First-principles data

compound, symmetry, functional, result
tetragonal Pt₄SiH₂, "P4/mmm, No. 123", DFT (PBEsol), computed band gap 0.00 eV
triclinic Na₄Ge₂Te₅, "P1̄, No. 2", HSE06 hybrid DFT, computed band gap 1.74 eV
tetragonal HfTaCo₄, "P4/mmm, No. 123", r2SCAN meta-GGA, density 11.90 g/cm³; cohesive energy 5.68 eV/atom; states at Fermi level 0.52 per eV per atom
orthorhombic CuSiSe₂Br, "Pmn2₁, No. 31", r2SCAN+D4, magnetic moment 0.00 μB/atom